With r²SCAN+rVV10, we obtain for AcMg₃Sb₃ (R-3) a G-modulus of 26 GPa and an elastic modulus of 65 GPa.

With r2SCAN, we obtain for TbRhGe₂ (Immm) a G-modulus of 55.2 GPa, an elastic modulus of 144 GPa, a lateral contraction ratio ν of 0.30, a crystal density of 8.97 g/cm^3, a bulk modulus of elasticity of 123 GPa and a universal anisotropy of 0.45.

With r²SCAN+rVV10, we obtain for La₅Te₇ (C2/m) a G-modulus of 20.2 GPa, an elastic modulus of 53.0 GPa, a lateral contraction ratio ν of 0.32, a crystal density of 6.02 g/cm^3, a bulk modulus of elasticity of 47.7 GPa and a universal anisotropy of 0.37.

Calculations on MnPdSb6 (C2/m) with r²SCAN+rVV10 yield a G-modulus of 35 GPa and an elastic modulus of 87 GPa.

Calculations on Li₂SiSe₃ (Cmc2₁) with r²SCAN+D4 yield a G-modulus of 15 GPa and an elastic modulus of 39 GPa.

Calculations on Ni₂Rh₄Sn₂B (I4/mmm) with r2SCAN yield a G-modulus of 84.4 GPa, an elastic modulus of 223 GPa, a lateral contraction ratio ν of 0.32, a crystal density of 10.6 g/cm^3, a bulk modulus of elasticity of 209 GPa and a universal anisotropy of 0.08.

With r2SCAN, we obtain for YIr₂Al₉ (I4₁/amd) a G-modulus of 53.2 GPa, an elastic modulus of 140 GPa, a lateral contraction ratio ν of 0.32, a crystal density of 6.07 g/cm^3, a bulk modulus of elasticity of 127 GPa and a universal anisotropy of 0.10.

With r²SCAN+rVV10, we obtain for Y₄BTe₃ (Cmmm) a G-modulus of 43.2 GPa, an elastic modulus of 107 GPa, a lateral contraction ratio ν of 0.24, a crystal density of 5.79 g/cm^3, a bulk modulus of elasticity of 68.1 GPa and a universal anisotropy of 0.41.

With r²SCAN+rVV10, we obtain for AgMgInSe₃ (Cm) a G-modulus of 13.3 GPa, an elastic modulus of 36.8 GPa, a lateral contraction ratio ν of 0.38, a crystal density of 4.94 g/cm^3, a bulk modulus of elasticity of 51.9 GPa and a universal anisotropy of 1.4.

Calculations on NiRh₂S₄ (Fd-3m) with r2SCAN yield a G-modulus of 42.7 GPa, an elastic modulus of 113 GPa, a lateral contraction ratio ν of 0.32, a crystal density of 5.75 g/cm^3, a bulk modulus of elasticity of 106 GPa and a universal anisotropy of 0.00.

With r2SCAN, we obtain for RhPd₄Al₅ (P4/mmm) a G-modulus of 57.4 GPa, an elastic modulus of 155 GPa, a lateral contraction ratio ν of 0.36, a crystal density of 7.87 g/cm^3, a bulk modulus of elasticity of 179 GPa and a universal anisotropy of 2.5.

Calculations on BaGaSb (P3m1) with r²SCAN+rVV10 yield a G-modulus of 22.8 GPa, an elastic modulus of 57.3 GPa, a lateral contraction ratio ν of 0.26, a crystal density of 5.73 g/cm^3, a bulk modulus of elasticity of 39.6 GPa and a universal anisotropy of 2.1.

Calculations on Ra₂PbTiO₆ (P4mm) with r2SCAN yield a G-modulus of 76 GPa and an elastic modulus of 188 GPa.

Calculations on Ag₂ZnSiSe₂S₂ (C2) with r2SCAN yield a G-modulus of 20 GPa and an elastic modulus of 53 GPa.

Calculations on Hg₂P₂O₇·2H₂O (P-1) with r2SCAN yield a G-modulus of 18.9 GPa, an elastic modulus of 49.3 GPa, a lateral contraction ratio ν of 0.30, a crystal density of 5.34 g/cm^3, a bulk modulus of elasticity of 38.5 GPa and a universal anisotropy of 0.80.

Calculations on Mg₄In₅Al (P4/m) with r2SCAN yield a G-modulus of 15.0 GPa, an elastic modulus of 40.8 GPa, a lateral contraction ratio ν of 0.36, a crystal density of 5.15 g/cm^3, a bulk modulus of elasticity of 47.8 GPa and a universal anisotropy of 0.18.